crystal; space group; method; result
FePd9Te2; P4/mmm, no. 123; r2SCAN; "volume of the unit cell 191.5 Å³; number of formula units Z 1"
RbCd2BO3Cl2; R32, no. 155; r²SCAN+D3(BJ); "volume of the unit cell (hexagonal axes) 674.8 Å³; number of formula units Z 3"